r²SCAN predicts that the (001) surface plane of SrCuS2 (space group Cmcm) (thickness t = 6.8 Å) has an avg. NN distance r_NN of 2.408 Å, a geometric slab thickness excluding atomic radii of 4.632 Å and a shortest interatomic contact of 2.186 Å.

r²SCAN predicts that Rh2PdAl (space group I4/mmm) (at the lattice parameters of Rh2PdSn) has an avg. NN distance r_NN of 2.749 Å and an average of the 12 shortest interatomic distances from the Al site of 2.800 Å.